{"formula": "Pm-3m Ca3SnO (100) with a C2/m NbSb2 (10-1) overlayer", "xc": "r2SCAN+rVV10", "shortest distance across the interface [Å]": 3.00, "potential step due to the interface dipole [eV]": 2.68}
{"formula": "Fm-3m MgO (100) with a C2/m TiO (20-1) overlayer", "xc": "r2SCAN+rVV10", "shortest distance across the interface [Å]": 2.02, "potential step due to the interface dipole [eV]": 1.83}
{"formula": "P21/m ZrSe3 (001) with an Im-3 CoSb3 (110) overlayer", "xc": "r2SCAN+rVV10", "shortest distance across the interface [Å]": 2.32}
{"formula": "P-3m1 Ag2BaS2 (0001) with a P-6m2 WC (10-11) overlayer", "xc": "r2SCAN+rVV10", "shortest distance across the interface [Å]": 2.58, "potential step due to the interface dipole [eV]": 0.733}
{"formula": "I4/mmm Sr4P2O (101) with a P6/mmm YCu5 (10-10) overlayer", "xc": "r2SCAN+rVV10", "shortest distance across the interface [Å]": 2.30, "potential step due to the interface dipole [eV]": 2.53}
{"formula": "Im-3m K(110) on Fm-3m K2S(111)", "xc": "r2SCAN+rVV10", "shortest distance across the interface [Å]": 3.38, "potential step due to the interface dipole [eV]": 1.63}
{"formula": "Fm-3m ScN (100) with a Pm-3n W (100) overlayer", "xc": "r2SCAN+rVV10", "shortest distance across the interface [Å]": 2.07, "potential step due to the interface dipole [eV]": 1.89}
{"formula": "Fm-3m NbN(100) on F-43m TiPtSn(100)", "xc": "r2SCAN+rVV10", "shortest distance across the interface [Å]": 2.09, "potential step due to the interface dipole [eV]": -1.16}
{"formula": "F-43m ZnSe (110) with a Pm-3m YPt3 (110) overlayer", "xc": "r2SCAN+rVV10", "shortest distance across the interface [Å]": 2.41, "potential step due to the interface dipole [eV]": 0.149}
{"formula": "P-3m1 ThCu2P2 (10-11) with a Pbcn FeAl3Si2 (100) overlayer", "xc": "r2SCAN+rVV10", "shortest distance across the interface [Å]": 2.41, "potential step due to the interface dipole [eV]": 0.882}
{"formula": "F-43m ZnTe (100) with a P4/mmm MnPt (001) overlayer", "xc": "r2SCAN+rVV10", "shortest distance across the interface [Å]": 2.54, "potential step due to the interface dipole [eV]": -0.582}
{"formula": "R-3m CuRhO2(10-14) on R-3c In5Cl9(10-11)", "xc": "r2SCAN+rVV10", "shortest distance across the interface [Å]": 2.00}